First-principles data

According to DFT-LDA, Au3 Cu3 In2 Pd3 Sn1 in P1̄ (remark: doubtful: it includes the strain energy of another functional's geometry) has a mixing enthalpy with respect to Pmmm PdAuCuIn and Pmmm PdAuCuSn of -0.563 meV/atom.